[PBEsol+U] monoclinic CuF2 (P21/c) (remark: without LO-TO splitting): top zone-centre optical mode = 546 cm⁻¹
[DD-r2SCANH with spin-orbit coupling] RbF (R3m): computed band gap = 11.13 eV; vs experiment: RbF (cubic NaCl, Fm-3m): band gap = 10.0 eV